Simulation summary

Task: estimate the r2SCAN+rVV10 result for WMoTe3Se (P3m1).
Answer: energy above the hull (EAH) 51 meV/atom, E_coh 4.39 eV per atom, calculated density 8.44 g/cm^3 and energy of formation including the spin-orbit interaction -0.266 eV per atom

Q: What does r2SCAN+rVV10 give for C7H11N3O (P21/m, No. 11)?
A: The energy above the hull (EAH) is 182 meV/atom, the E_coh is 4.57 eV per atom and the calculated density is 1.34 g/cm^3.

Task: estimate the r2SCAN+U result for weberite-type Na2NiCrF7.
Answer: energy above the hull (EAH) 2 meV/atom and calculated density 3.55 g/cm^3

Q: What does r2SCAN meta-GGA give for N3 W1 Y1 (Cmcm, No. 63)?
A: The energy above the hull (EAH) is 28 meV/atom, the E_coh is 6.49 eV per atom, the calculated density is 7.67 g/cm^3 and the energy of formation including the spin-orbit interaction is -1.183 eV per atom.

Q: What does r2SCAN+rVV10 give for H1 Se2 U1 (R3m, No. 160)?
A: The energy above the hull (EAH) is 89 meV/atom, the E_coh is 4.49 eV per atom, the calculated density is 7.95 g/cm^3 and the energy of formation including the spin-orbit interaction is -1.087 eV per atom.

Task: estimate the r2SCAN meta-GGA result for Ag1 C2 Na1 O6 (R-3, No. 148).
Answer: energy above the hull (EAH) 29 meV/atom, E_coh 4.83 eV per atom and calculated density 3.70 g/cm^3

Task: estimate the r2SCAN+rVV10 result for C6H18CaN2O7 (C2/c).
Answer: energy above the hull (EAH) 62 meV/atom, E_coh 4.34 eV per atom and calculated density 1.58 g/cm^3

Task: estimate the r2SCAN meta-GGA result for F6 Gd1 K3 (P21/c, No. 14).
Answer: energy above the hull (EAH) 33 meV/atom, E_coh 4.71 eV per atom and calculated density 3.42 g/cm^3

Task: estimate the r2SCAN+rVV10 result for Ge1 I2 La2 (P-3m1, No. 164).
Answer: energy above the hull (EAH) 0.0 meV/atom, E_coh 4.57 eV per atom, calculated density 5.33 g/cm^3 and energy of formation including the spin-orbit interaction -1.481 eV per atom

Q: What does r2SCAN+rVV10 give for Ba2 In1 Sc1 Se5 (Cmc21, No. 36)?
A: The energy above the hull (EAH) is 2 meV/atom, the E_coh is 4.62 eV per atom and the calculated density is 5.33 g/cm^3.

Q: What does r2SCAN+rVV10 give for C21H13N3O2 (P-1, No. 2)?
A: The energy above the hull (EAH) is 254 meV/atom, the E_coh is 5.47 eV per atom and the calculated density is 1.53 g/cm^3.

Q: What does r2SCAN+rVV10 give for F1 I1 Te1 Tl4 (P21/m, No. 11)?
A: The energy above the hull (EAH) is 32 meV/atom, the E_coh is 2.91 eV per atom, the calculated density is 8.06 g/cm^3 and the energy of formation including the spin-orbit interaction is -0.794 eV per atom.

Task: estimate the r2SCAN meta-GGA result for MgNb2O6 (P42/mnm).
Answer: energy above the hull (EAH) 36 meV/atom, E_coh 6.47 eV per atom and calculated density 4.95 g/cm^3
As measured, MgNb2O6 (magnocolumbite, Pbcn) has a density of 4.99 g/cm³.

Q: What does r2SCAN+U give for Br5 Rb2 U1 (Pnma, No. 62)?
A: The energy above the hull (EAH) is 0.0 meV/atom and the calculated density is 4.75 g/cm^3.

Q: What does r2SCAN meta-GGA give for Na5 O5 Sb1 (C2/c, No. 15)?
A: The energy above the hull (EAH) is 0.0 meV/atom, the E_coh is 3.72 eV per atom, the calculated density is 3.44 g/cm^3 and the energy of formation including the spin-orbit interaction is -1.707 eV per atom.

Q: What does r2SCAN+rVV10 give for Br6 Fr2 La1 Na1 (Fm-3m, No. 225)?
A: The energy above the hull (EAH) is 4 meV/atom, the calculated density is 4.75 g/cm^3 and the energy of formation including the spin-orbit interaction is -2.096 eV per atom.